{"compound": "tetragonal Cu2InAlS4", "space_group": "I-42m", "system": "holes", "method": "r2SCAN+SOC", "remark": "The undoped crystal's own electrons and holes change the coefficient by 10 μV/K or more up to 10¹⁸ per cm³ at 900 K, and the second set's often at heavier doping and lower temperature too. Those values hang on the gap, and on giving electrons and holes the same relaxation time. r2SCAN usually makes a gap too narrow. HSE06 gives these bands a gap of 1.75 eV", "S (600 K, doping 1e+18 cm⁻³) [μV K⁻¹]": 707, "S (600 K, doping 1e+19 cm⁻³) [μV K⁻¹]": 510, "S (600 K, doping 1e+20 cm⁻³) [μV K⁻¹]": 318, "S (600 K, doping 1e+21 cm⁻³) [μV K⁻¹]": 157}
{"compound": "tetragonal SrNi2Si2N", "space_group": "I4/mmm", "system": "+2% uniaxial strain along [100]", "method": "DFT (LDA)", "electronic density of states near the Fermi level (within about 0.2 eV) [states/eV per atom]": 0.334, "strain energy [meV atom⁻¹]": 2.106, "σ_uniaxial (tensile > 0) [GPa]": 2.471}
{"compound": "rhombohedral GdAuS2", "space_group": "R-3m", "method": "r2SCAN+rVV10", "me* [m₀]": 0.87}
{"compound": "Cu2O3", "space_group": "Fdd2", "system": "Ho on Cu's site", "method": "r2SCAN with HSE06 band edges", "remark": "4f levels left out", "trap level Et − Ev (+/0) [eV]": 0.96, "trap depth Ec − Et (+/0) [eV]": 0.58}
{"compound": "cubic LiCr2S4", "space_group": "Fd-3m", "method": "hybrid DFT (HSE06)", "calculated energy gap for one spin direction [eV]": 2.80}
{"compound": "rhombohedral La2YGaO6", "space_group": "R-3", "method": "DFT (r2SCAN)", "cell volume per atom [Å^3/atom]": 14}
{"compound": "alpha-quartz silicon(IV) oxide", "space_group": "P3221", "system": "F_i, in the growth that favours it most", "method": "r2SCAN with HSE06 band edges", "formation energy E_f of the defect with charge +1 for a Fermi level at the top of the valence band [eV]": 2.03, "formation energy E_f of the defect with charge 0 for a Fermi level at the top of the valence band [eV]": 3.30, "formation energy E_f of the defect with charge -1 for a Fermi level at the top of the valence band [eV]": 5.45}
{"compound": "wurtzite-derived Mg2SbN3", "space_group": "Cmc21", "method": "AFQMC on cohesion (with the RPA's size correction)", "AFQMC cohesive energy [eV/atom]": 3.946, "fraction of the cohesive energy due to electron correlation [%]": 53}
{"compound": "monoclinic CaLaCrSnO6", "space_group": "Pc", "method": "r2SCAN+U", "Pugh ratio (K/G)": 2.00, "longitudinal sound velocity vL [km s⁻¹]": 6.99, "vt [km s⁻¹]": 3.83, "vm [km s⁻¹]": 4.27, "Debye temp. [K]": 552, "lower limit of lattice thermal conductivity [W/mK]": 1.5}
{"compound": "EuAg2Ga2", "space_group": "I4/mmm", "method": "BEEF-vdW", "cell volume per atom [Å^3/atom]": 22}
{"compound": "BaSi7N10", "space_group": "Pc", "system": "N on Si's site, site 2a at 0.42 0.03 0.34", "method": "DD-RSH-CAM", "remark": "further charges may be stable", "trap level Et − Ev (2-/3-) [eV]": 4.17, "trap depth Ec − Et (2-/3-) [eV]": 2.14}
{"compound": "hexagonal Ni6Sn2P", "space_group": "P-62m", "method": "DFT (r2SCAN)", "average Bader volume per Ni atom [Å³]": 11.8, "average Bader volume per Sn atom [Å³]": 17.4, "average Bader volume per P atom [Å³]": 11.9}
{"compound": "GeSe(100) grown on PtS2(0001)", "method": "r2SCAN+rVV10", "interface separation energy [J/m2]": 0.352, "minimum interfacial distance [Å]": 3.17, "interfacial dipole [eV]": -0.307}
{"compound": "CrNiIr2", "space_group": "P4/mmm", "method": "DFT (r2SCAN)", "local magnetic moment on Cr [μB]": 2.45, "local magnetic moment on Ni [μB]": -0.39, "local magnetic moment on Ir [μB]": -0.30}
{"compound": "monoclinic CaSnGeO5", "space_group": "C2/c", "method": "r2SCAN shifted to the HSE06 gap", "direct optical absorption onset E_onset at 1 μm⁻¹ [eV]": 4.95, "calculated absorption threshold measured from the band-gap energy [eV]": 0.43, "direct optical absorption onset E_onset at 10 μm⁻¹ [eV]": 5.71, "α_direct at λ = 589 nm [per μm]": 0.00, "maximum theoretical PV efficiency for a 0.5-micrometer-thick absorber (direct absorption only) [%]": 0.0}
{"compound": "tetragonal Np(P2S6)2 (100) surface", "space_group": "I41/a", "system": "PS-terminated, with S beneath", "method": "DFT (r2SCAN)", "sphere-integrated magnetisation of the outermost neptunium atoms [μB]": 2.95}
{"compound": "monoclinic MgHg3RhNi", "space_group": "C2/m", "system": "at 8 GPa", "method": "DFT (PBEsol)", "electronic density of states near the Fermi level (within about 0.2 eV) [states/eV per atom]": 0.413}
{"compound": "rhombohedral La2CSe", "space_group": "R-3m", "method": "DFT (r2SCAN)", "EFG tensor eigenvalue Vzz for Se [×10²¹ V/m²]": 1.53, "(Vxx − Vyy)/Vzz at the Se site": 0.00}
{"compound": "orthorhombic CsNpSF2", "space_group": "Cmcm", "method": "hybrid DFT (HSE06)", "calculated energy gap for one spin direction [eV]": 3.54}
{"compound": "orthorhombic TaNbFe", "space_group": "Ima2", "method": "DFT (r2SCAN)", "absolute value of eQV_zz/h at the niobium nucleus [MHz]": 33.7, "highest zero-field quadrupole resonance frequency of the Nb nuclei [MHz]": 5.51, "EFG tensor eigenvalue Vzz for Fe [×10²¹ V/m²]": -0.71, "(Vxx − Vyy)/Vzz at the Fe site": 0.50}
{"compound": "monoclinic InSb2S4F (001) surface", "space_group": "C2/m", "system": "SbS-terminated, with S beneath, from the bulk band edges", "method": "r2SCAN+rVV10", "CBM depth below vacuum [eV]": 3.9}
{"compound": "Ti2V4Ga3N3", "space_group": "C2/c", "method": "DFT (r2SCAN)", "n(Ti 3d) per atom summed over filled states": 2.7, "band center ε_3d − EF of occupied Ti states [eV]": -2.90, "n(V 3d) per atom summed over filled states": 3.8, "band center ε_3d − EF of occupied V states [eV]": -2.45, "n(Ga 4s) per atom summed over filled states": 1.2, "band center ε_4s − EF of occupied Ga states [eV]": -6.73}
{"compound": "trigonal Ca4Ta2O9", "space_group": "P-3c1", "method": "hybrid DFT (HSE06)", "calculated band gap Eg [eV]": 6.3}
{"compound": "MgSnMoO6", "space_group": "P42nm", "method": "DFT (r2SCAN)", "Pugh ratio (K/G)": 2.02, "longitudinal sound velocity vL [km s⁻¹]": 7.26, "vt [km s⁻¹]": 3.96, "vm [km s⁻¹]": 4.42, "Debye temp. [K]": 586, "lower limit of lattice thermal conductivity [W/mK]": 1.7}
{"compound": "ScMg2Pd2Zn2", "space_group": "C2/m", "method": "DFT (r2SCAN)", "E_form [eV/atom]": -0.5}
{"compound": "orthorhombic SrPtAl4", "space_group": "Cmcm", "method": "DFT (r2SCAN)", "density of states at the Fermi energy [per eV per atom]": 0.28}
{"compound": "RaAlInTe4", "space_group": "I222", "system": "+1.2% uniaxial strain along [100]", "method": "DFT (PBEsol)", "lowest q = 0 optical phonon frequency ν_opt (minus sign if imaginary) [cm⁻¹]": 22.37}
{"compound": "η-Nb3Fe3N (111) surface", "system": "terminated by 3 Nb, with FeN3 beneath", "method": "DFT (r2SCAN)", "workfunction [eV]": 3.8}
{"compound": "trigonal KAl(SO4)2 (anhydrous potassium alum)", "space_group": "P-3m1", "method": "an optimally tuned hybrid (PBE-based)", "calculated Eg^dir − Eg (optimally tuned hybrid) [eV]": 0.06, "tuned short-range exact-exchange admixture [%]": 42.8, "position variance ⟨r²⟩ − ⟨r⟩² of the tuning Wannier function [Å²]": 3.00}
{"compound": "monoclinic Li3NpSe4", "space_group": "P2/c", "method": "DFT (r2SCAN)", "me* [m₀]": 2.90}
{"compound": "Wadsley–Roth Nb12WO33", "method": "DFT (r2SCAN)", "remark": "signs depend on the cell's orientation", "ionic part of the EO coefficient r22 [pm/V]": -10.1, "ionic part of the EO coefficient r61 [pm/V]": -2.66, "ionic part of the EO coefficient r32 [pm/V]": -1.72, "ionic part of the EO coefficient r12 [pm/V]": -1.52, "ionic part of the EO coefficient r43 [pm/V]": -0.43, "ionic part of the EO coefficient r41 [pm/V]": 0.55}
{"compound": "tetragonal FePt3", "space_group": "I4/mmm", "method": "DFT (r2SCAN)", "unsigned on-site spin magnetic moment (Fe, w/ SOC) [μB]": 3.47, "unsigned on-site spin magnetic moment (Pt, w/ SOC) [μB]": 0.28, "total spin magnetic moment with spin-orbit coupling [μB per formula unit]": 4.15}